First-principles data

1. Tl₂Ni₂O₇ (Fd-3m, No. 227), temperature: 900, bands: hse06, carriers: electrons, doping: 19: AMSET without the carriers' screening of phonons (r2SCAN's bands fitted to HSE06's, with spin-orbit coupling) n-type Seebeck coefficient S (10¹⁹ cm⁻³, 900 K, AMSET) -727 μV/K